Simulation summary

## Ta2Pd3Se8 (Pbam, #55), Ta interstitial, at the allowed chemical potentials that minimize its formation energy
r2SCAN with HSE06 band edges results
remark: further charges may be stable
formation energy with Fermi level at valence band top (charge +4): 0.98 eV

## BaP4Te2 (Pnma), As on P's site, site 4c at 0.38 0.25 0.12, in the growth that favours it most
r2SCAN+rVV10 with HSE06 band edges results
remark: further charges may be stable
formation energy with Fermi level at valence band top (charge +2): 0.01 eV
formation energy with Fermi level at valence band top (charge +1): 0.06 eV
formation energy with Fermi level at valence band top (charge 0): 0.08 eV

## Ag2Al2TeSe3 (C2, #5), H interstitial defect, at the allowed chemical potentials that minimize its formation energy
r2SCAN+rVV10 with HSE06 band edges results
formation energy with Fermi level at valence band top (charge +1): 0.72 eV
formation energy with Fermi level at valence band top (charge 0): 2.17 eV
formation energy with Fermi level at valence band top (charge -1): 3.01 eV

## BaPd2S4 (P2_1/m, #11), S-site N, 2e site at (0.03, 0.25, 0.79), most favorable growth conditions for the defect
r2SCAN with HSE06 band edges results
formation energy with Fermi level at valence band top (charge 0): 3.02 eV
formation energy with Fermi level at valence band top (charge -1): 4.60 eV

## Ca4SiN4 (P21/c), Sm on Ca's site, site 4e at 0.05 0.08 0.38, in the growth that favours it most
r2SCAN with HSE06 band edges results
formation energy with Fermi level at valence band top (charge +1): -1.54 eV
formation energy with Fermi level at valence band top (charge 0): 0.89 eV

## La2OSeF2 (R-3m), Zr on La's site, site 6c at 0 0 0.13, in the growth that favours it most
r2SCAN with HSE06 band edges results
remark: further charges may be stable
formation energy with Fermi level at valence band top (charge +2): -1.68 eV
formation energy with Fermi level at valence band top (charge +1): -1.89 eV
formation energy with Fermi level at valence band top (charge -1): 4.52 eV

## Ba3TiS5 (I4/mcm, #140), S interstitial, at the allowed chemical potentials that minimize its formation energy
r2SCAN+rVV10 with HSE06 band edges results
formation energy with Fermi level at valence band top (charge +2): 0.44 eV
formation energy with Fermi level at valence band top (charge +1): 0.47 eV
formation energy with Fermi level at valence band top (charge 0): 0.79 eV
formation energy with Fermi level at valence band top (charge -1): 2.91 eV
formation energy with Fermi level at valence band top (charge -2): 4.65 eV

## Nd(SO4)(OH) (neodymium hydroxysulfate) (P2_1/c, #14), O interstitial, at the allowed chemical potentials that minimize its formation energy
r2SCAN with HSE06 band edges results
formation energy with Fermi level at valence band top (charge +2): 0.15 eV
formation energy with Fermi level at valence band top (charge +1): 1.21 eV
formation energy with Fermi level at valence band top (charge 0): 3.33 eV
formation energy with Fermi level at valence band top (charge -1): 6.83 eV
formation energy with Fermi level at valence band top (charge -2): 10.35 eV

## Ba6Te3SeS2 (C2/m, #12), Se-site N, at the allowed chemical potentials that minimize its formation energy
r2SCAN+rVV10 with HSE06 band edges results
formation energy with Fermi level at valence band top (charge +1): 1.58 eV
formation energy with Fermi level at valence band top (charge 0): 1.88 eV
formation energy with Fermi level at valence band top (charge -1): 3.19 eV

## La3MgAlS7 (P63), Al vacancy, in the growth that favours it most
r2SCAN with HSE06 band edges results
remark: further charges may be stable
formation energy with Fermi level at valence band top (charge -3): 7.26 eV

## AgMoO2(PO4) (P2_1/c, #14), missing Ag atom, 4e site at (0.08, 0.21, 0.13), most favorable growth conditions for the defect
r2SCAN with HSE06 band edges results
remark: further charges may be stable
formation energy with Fermi level at valence band top (charge 0): 1.26 eV
formation energy with Fermi level at valence band top (charge -1): 2.13 eV

## Mg2SiO4 (Fd-3m), Li on Mg's site, in the growth that favours it most
r2SCAN with HSE06 band edges results
remark: further charges may be stable
formation energy with Fermi level at valence band top (charge 0): 1.53 eV
formation energy with Fermi level at valence band top (charge -1): 3.40 eV